PBEsol+DMFT gives Ni7Mg in Fm-3m (+1% biaxial strain in the (001) plane) a Sommerfeld coefficient γ of 108.80 mJ/(mol K²).
r²SCAN predicts that Ba5Si3F in I4/mcm, No. 140 has a distance to the convex hull of 19 meV atom⁻¹, an E_coh per atom of 3.87 eV per atom, a Fermi-level density of states of 0.63 per eV per atom, a γ_band of 13.23 mJ/(mol K²) and a D_calc of 4.41 g/cc.
r²SCAN gives CoRh2Ir8 in C2/m a distance to the convex hull of 14 meV atom⁻¹, an E_coh per atom of 6.60 eV per atom, a Fermi-level density of states of 0.97 per eV per atom, a γ_band of 25.1 mJ/(mol K²), a D_calc of 19.63 g/cc and a formation energy with SOC of -0.013 eV per atom.
r²SCAN gives YCu2 in Imma, No. 74 a C_V at 50 K of 28.5 J/(mol K), a C_V at 100 K of 55.2 J/(mol K), a C_V at 200 K of 69.0 J/(mol K), a C_V at 298 K of 72.0 J/(mol K), a C_V at 600 K of 74.1 J/(mol K) and a C_V at 1000 K of 74.7 J/(mol K).
r2SCAN+rVV10 predicts that AgAuCl4 (silver tetrachloroaurate) in C2/c, No. 15 has a lattice vibrational entropy at 50 K of 52.8 J/(mol K), a lattice vibrational entropy at 100 K of 108.6 J/(mol K), a lattice vibrational entropy at 200 K of 189.6 J/(mol K), a lattice vibrational entropy at 298 K of 244.2 J/(mol K), a lattice vibrational entropy at 600 K of 345.0 J/(mol K) and a lattice vibrational entropy at 1000 K of 420.6 J/(mol K).
r²SCAN gives Zr2Pt4Al3 in Cmce, No. 64 a distance to the convex hull of 57 meV atom⁻¹, an E_coh per atom of 6.12 eV per atom, a Fermi-level density of states of 0.50 per eV per atom, a γ_band of 10.53 mJ/(mol K²), a D_calc of 11.6 g/cc and a formation energy with SOC of -1.117 eV per atom.
r²SCAN predicts that Ta5Nb4Au2 in P-1, No. 2 has a distance to the convex hull of 75 meV atom⁻¹, an E_coh per atom of 6.61 eV per atom, a Fermi-level density of states of 0.88 per eV per atom, a γ_band of 22.9 mJ/(mol K²), a D_calc of 14.18 g/cc and a formation energy with SOC of -0.045 eV per atom.
r²SCAN predicts that HoB6 (holmium hexaboride) in Pm-3m, No. 221 has a distance to the convex hull of 40 meV atom⁻¹, a Fermi-level density of states of 0.11 per eV per atom, a γ_band of 1.82 mJ/(mol K²) and a D_calc of 5.63 g/cc. When it is measured, the density is 5.52 g/cm³.
r²SCAN predicts that RhPdGe in Pnma, No. 62 has a distance to the convex hull of 0.0 meV atom⁻¹, an E_coh per atom of 4.99 eV per atom, a Fermi-level density of states of 0.47 per eV per atom, a γ_band of 3.30 mJ/(mol K²) and a D_calc of 10.67 g/cc.
r²SCAN predicts that La3Pd9PtB2 in P-3m1, No. 164 has a distance to the convex hull of 82 meV atom⁻¹, an E_coh per atom of 5.13 eV per atom, a Fermi-level density of states of 0.31 per eV per atom, a γ_band of 11.1 mJ/(mol K²), a D_calc of 9.69 g/cc and a formation energy with SOC of -0.674 eV per atom.
r²SCAN predicts that CuInMo2O8 in C2/c, No. 15 has a C_V at 50 K of 36 J/(mol K), a C_V at 100 K of 96 J/(mol K), a C_V at 200 K of 181 J/(mol K), a C_V at 298 K of 227 J/(mol K), a C_V at 600 K of 276 J/(mol K) and a C_V at 1000 K of 290 J/(mol K).
r²SCAN gives BaCaPdSi3 in Fmmm, No. 69 a distance to the convex hull of 50 meV atom⁻¹, an E_coh per atom of 4.34 eV per atom, a Fermi-level density of states of 0.45 per eV per atom, a γ_band of 6.42 mJ/(mol K²) and a D_calc of 4.36 g/cc.
r2SCAN+rVV10 predicts that GeTeSe glass (atomic ratio Ge:Te:Se = 23:29:48) (remark: a learned potential made the glass) has a vibrational entropy S_vib at 300 K of 5.24 k_B per atom and a ZPE of 24.9 meV atom⁻¹.
PBEsol+DMFT predicts that Mn3B4 in Immm, No. 71 has a Sommerfeld coefficient γ of 63.602 mJ/(mol K²).
r²SCAN gives LaAl3(BO3)4 in R32 a lattice vibrational entropy at 50 K of 10 J/(mol K), a lattice vibrational entropy at 100 K of 42 J/(mol K), a lattice vibrational entropy at 200 K of 140 J/(mol K), a lattice vibrational entropy at 298 K of 242 J/(mol K), a lattice vibrational entropy at 600 K of 492 J/(mol K) and a lattice vibrational entropy at 1000 K of 718 J/(mol K).
PBEsol predicts that Be3CdTe4 in Cm has a ⟨ε_∞⟩ of 7.846, a directionally averaged linear coefficient of thermal expansion (CTE) at 300 K of 7.021 ppm/°C, a Grüneisen γ(300 K) of 0.770, a C_p(300 K) of 176.08 J/(mol K), a S at 298.15 K of 257.84 J/(mol K) and an isotropically averaged refractive index n(λ → ∞) of 2.801.